Computed values

MACE-MPA-0 (machine-learned potential) gives MgCdZnTe3 in P3m1 a unit cell volume (6 atoms) of 202.5 Å³ and a volume per atom of 33.76 Å³. PBEsol predicts that orthorhombic PdIrGe<sub>2</sub> in Pmn2<sub>1</sub>, No. 31 has a unit cell volume of 124.3 Å³ and a number of atoms in the cell of 8. HSEsol gives monoclinic sodium digermanate (Na<sub>2</sub>Ge<sub>2</sub>O<sub>5</sub>) in P2<sub>1</sub>/c, No. 14 a unit cell volume (36 atoms) of 502.6 Å³. PBEsol predicts that trigonal Na<sub>5</sub>RbAs<sub>2</sub> in P3m1, No. 156 has a unit cell volume of 226.5 Å³, a number of formula units Z of 1 and a volume per atom of 28.31 Å³. PBEsol predicts that monoclinic zinc germanium phosphide (ZnGeP<sub>2</sub>) in C2, No. 5 has a unit cell volume of 157.3 Å³, a number of atoms in the cell of 8 and a volume per atom of 19.67 Å³. PET-OMAD-S (machine-learned potential) predicts that Ga3AlSb4 in P3m1 has a unit cell volume of 229.3 Å³ and a number of formula units Z of 1. PBEsol predicts that tetragonal Pt<sub>5</sub>BaSi in P4/mmm, No. 123 has a unit cell volume (7 atoms) of 122.1 Å³. r2SCAN+U gives NiCr2O4 in Imma a unit cell volume of 289.0 Å³, a number of atoms in the cell of 28 and a volume per atom of 10.32 Å³. PBE predicts that cubic GdLiRb<sub>2</sub>Br<sub>6</sub> in Fm-3m, No. 225 has a unit cell volume (Z = 4) of 1383 Å³. GFN1-xTB (tight binding) predicts that monoclinic Mo<sub>3</sub>ReSSe<sub>7</sub> in Pm, No. 6 (remark: doubtful: it relaxed to a cell whose proportions differ from the given one's by over 8%) has a unit cell volume (Z = 1) of 233.8 Å³. r2SCAN predicts that delta′-NbN in P63/mmc has a unit cell volume (Z = 2) of 42.62 Å³. r2SCANh predicts that orthorhombic TaTiBiO<sub>6</sub> in Pna2<sub>1</sub>, No. 33 has a unit cell volume (Z = 4) of 441.0 Å³ and a volume per atom of 12.25 Å³. r2SCAN+rVV10 gives trigonal Bi<sub>2</sub>Sn in P-3m1, No. 164 a unit cell volume of 95.25 Å³, a number of formula units Z of 1 and a volume per atom of 31.75 Å³. rev-vdW-DF2 gives monoclinic SiTeSe in P2<sub>1</sub>/m, No. 11 a unit cell volume (Z = 2) of 150.8 Å³ and a volume per atom of 25.14 Å³. r2SCAN gives tetragonal AlGa<sub>10</sub>ZnHf<sub>4</sub> in P4mm, No. 99 a unit cell volume (16 atoms) of 265.9 Å³ and a volume per atom of 16.62 Å³. r2SCAN gives orthorhombic LaBa<sub>2</sub>Te<sub>2</sub>I<sub>3</sub> in Pbam, No. 55 a unit cell volume of 670.9 Å³ and a number of atoms in the cell of 16. PET-OMat-S (machine-learned potential) predicts that tetragonal Pb<sub>4</sub>GeSe<sub>2</sub>Te<sub>3</sub> in I4mm, No. 107 has a unit cell volume of 645.4 Å³ and a number of atoms in the cell of 20. r2SCAN predicts that rhombohedral AuPd<sub>3</sub>Sb<sub>8</sub> in R-3, No. 148 has a unit cell volume (hexagonal axes, 36 atoms) of 850.7 Å³ and a volume per atom of 23.63 Å³. r2SCAN predicts that tetragonal Hf<sub>2</sub>LaKO<sub>6</sub> in P4/mmm, No. 123 has a unit cell volume (Z = 1) of 138.4 Å³ and a volume per atom of 13.84 Å³. vdW-DF-C09 gives NaO3 in P21 a unit cell volume of 104.8 Å³ and a number of atoms in the cell of 8. PBEsol predicts that tetragonal RbBr<sub>2</sub>I in P4/mmm, No. 123 has a unit cell volume (Z = 1) of 222.0 Å³. r2SCAN gives ZrNb2Mn3 in P4/mmm a unit cell volume of 99.84 Å³ and a number of atoms in the cell of 6. r2SCAN+rVV10 predicts that trigonal Sn<sub>2</sub>BaTe<sub>2</sub> in P-3m1, No. 164 has a unit cell volume of 212.0 Å³ and a number of atoms in the cell of 5. r2SCAN predicts that orthorhombic In<sub>3</sub>AgNi<sub>2</sub> in Cmmm, No. 65 has a unit cell volume (Z = 2) of 224.7 Å³. LDA predicts that rhombohedral zinc zirconate (ZnZrO<sub>3</sub>) in R3c, No. 161 has a unit cell volume (hexagonal axes, 30 atoms) of 339.1 Å³ and a volume per atom of 11.30 Å³. r2SCAN predicts that orthorhombic SnTiCd<sub>2</sub>Cu<sub>4</sub>Se<sub>4</sub>Te<sub>4</sub> in Amm2, No. 38 has a unit cell volume (Z = 2) of 853.2 Å³ and a volume per atom of 26.66 Å³. r2SCAN predicts that orthorhombic Al<sub>3</sub>Au<sub>2</sub>IrTi<sub>2</sub>Hf in Amm2, No. 38 has a unit cell volume of 304.0 Å³, a number of atoms in the cell of 18 and a volume per atom of 16.89 Å³. r2SCAN predicts that tetragonal Pt<sub>6</sub>RhNi in P4/mmm, No. 123 has a unit cell volume of 117.2 Å³ and a number of atoms in the cell of 8. WC predicts that RbNaHgF6 in P312 has a unit cell volume of 177.7 Å³ and a number of formula units Z of 1. r2SCAN+SOC gives Al3Ga2PAs4 in Imm2 a unit cell volume of 446.5 Å³, a number of formula units Z of 2 and a volume per atom of 22.32 Å³. SevenNet-0+D3(BJ) (machine-learned potential) gives β-TeO2 in Pbca a unit cell volume of 353.8 Å³ and a number of formula units Z of 8. r2SCAN+rVV10 gives Rh2Si3Te3 in Pc a unit cell volume of 675.2 Å³ and a number of atoms in the cell of 32.